Simulation summary

r2SCAN meta-GGA predicts that Ga3P2As in C2/m has a unit cell volume (24 atoms) of 509.8 Å³.

vdW-DF3-opt2 predicts that C10Br8 in P21/c has a unit cell volume (Z = 2) of 748.8 Å³.

MEAM (force field) predicts that FeCo2 in P-3m1 has a unit cell volume of 34.10 Å³ and a number of atoms in the cell of 3.

r2SCAN meta-GGA predicts that VCo3Ni3 in P63/m (remark: doubtful) has a unit cell volume of 151.9 Å³ and a number of formula units Z of 2.

r2SCAN meta-GGA predicts that InGa3AlP5 in R3m has a unit cell volume (hexagonal axes, 30 atoms) of 640.4 Å³ and a volume per atom of 21.35 Å³.

TM gives AuNi2Zn in I-4m2 a unit cell volume of 101.1 Å³ and a number of formula units Z of 2.

DFT-LDA gives CoPt in Pm-3m a unit cell volume (2 atoms) of 25.49 Å³.

DFT (PBE) gives Rb3FeS3 in P-62m a unit cell volume (7 atoms) of 235.8 Å³.

DFT (PBEsol) gives Zr4Pd7Ge6 in Im-3m a unit cell volume (34 atoms) of 555.7 Å³.

DFT (PBE) gives La2Y3LuO9 in Cm a unit cell volume of 444.3 Å³, a number of atoms in the cell of 30 and a volume per atom of 14.81 Å³.

HSE06 hybrid DFT predicts that HfZrRu2Sb2 in P-4m2 has a unit cell volume of 123.5 Å³ and a number of atoms in the cell of 6.

r2SCAN meta-GGA gives LiCoSbO4 in C2/m a unit cell volume of 292.9 Å³ and a number of atoms in the cell of 28.